DFT results

Rb2Zn3AcF12 (#166); r2SCAN; rubidium electric field gradient (V_zz) -0.11 ×10²¹ V/m²; quadrupole asymmetry parameter for rubidium 0.00; Rb quadrupolar coupling constant C_Q (absolute value) 0.349 MHz; maximum rubidium nuclear quadrupole resonance (NQR) frequency 0.175 MHz; zinc electric field gradient (V_zz) -2.02 ×10²¹ V/m²; quadrupole asymmetry parameter for zinc 0.24